Simulation summary

| Formula | Space group | System | Functional | Remark | Result |
|---|---|---|---|---|---|
| tetragonal intermetallic Sr2MgPd4Sn3 | No. 115 | - | r2SCAN | - | stiffness coefficient c11 104 GPa; stiffness coefficient c12 52.6 GPa; stiffness coefficient c13 72.2 GPa; stiffness coefficient c33 94.6 GPa; stiffness coefficient c66 16.0 GPa |
| TlAlSiO4 | Pnma | - | r2SCAN | - | Tl-projected mean phonon frequency 45 cm^-1; Al-projected mean phonon frequency 491 cm^-1; Si-projected mean phonon frequency 598 cm^-1; O-projected mean phonon frequency 486 cm^-1 |
| tetragonal Mg2CdZnO4 (magnesium cadmium zinc oxide) | No. 121 | vacant oxygen site (Vac_O) | DD-RSH-CAM | further charges may be stable | double donor level (+2/+1) above Ev 2.76 eV; double donor level (+2/+1) below Ec 1.80 eV; donor level (+1/0) above Ev 3.04 eV; donor level (+1/0) below Ec 1.52 eV |
| hexagonal NaZnP (sodium zinc phosphide) | No. 187 | - | HSE06 | - | calculated minimum direct energy gap 1.582 eV; Voigt–Reuss–Hill shear modulus 20.72 GPa; Young's modulus E in the Hill approximation 53.65 GPa; C11 143.8 GPa; C12 53.38 GPa; C13 3.45 GPa |
| triclinic C12H22CdN4O14 | No. 2 | - | r2SCAN+rVV10 | - | effective mass of holes at 13° to the a-axis 14 m_0; hole effective mass at 9° from [1−1−1] 47 m_0 |
| triclinic Ca3Cr3N5 (calcium chromium nitride) | No. 2 | T/K = 600 | r2SCAN | - | a-axis phonon thermal conductivity κph 1.9 W/mK; b-axis lattice thermal conductivity 1.8 W/mK; lattice thermal conductivity κl in the c direction 1.9 W/mK |
| KInPuCl5 | P-1 | - | r2SCAN+U | - | magnetisation μ0M 0.22 T |
| Ti5S4Se6 | C2/m | C2/m order with 23% unlike pairs | r2SCAN+D3(BJ) | - | formation enthalpy -1.41 eV/atom |
| V6MoAl | Amm2 | - | r2SCAN | - | stiffness coefficient c11 271 GPa; stiffness coefficient c12 151 GPa; stiffness coefficient c13 156 GPa; stiffness coefficient c22 278 GPa; stiffness coefficient c23 144 GPa; stiffness coefficient c33 272 GPa |
| cubic TiHfAmSrO6 | No. 216 | - | HSE06 | - | largest sphere-integrated Am moment magnitude 6.52 μB |
| cubic perovskite BaMoO3 | Pm-3m | - | r2SCAN, for the best-conducting or the mean polarisation | - | lowest plasmon energy ħω_p (highest-conductivity or averaged polarization) 2.33 eV |
| K2FeP2S6 | P21/c | - | HSE06 | - | electronic contribution to the dielectric constant 4.00; real part of the refractive index 2.00; linear birefringence 0.333; below-gap reflectance 0.111; electronic polarisability 32.3 Å³ per formula unit |
| tetragonal Ir2La3B2N3 | No. 139 | - | r2SCAN | - | DOS(EF) 0.26 per eV per atom |
| monoclinic FeSr2As2O6 | No. 12 | - | HSE06 | - | largest sphere-integrated Fe moment magnitude 3.44 μB |
| monolayer GeSe on HfN(100) | - | - | r2SCAN+rVV10 | the sheet didn't stay whole | unrelaxed separation energy per unit area 1.56 J m-2; interfacial separation d_int 2.83 Å; contact work function 2.31 eV; vacuum level (VL) shift due to the added sheet 1.48 eV |
| orthorhombic intermetallic FeSn3 | No. 64 | - | r2SCAN | - | mean Bader charge on iron atoms -0.04 e; mean Bader charge on tin atoms 0.01 e |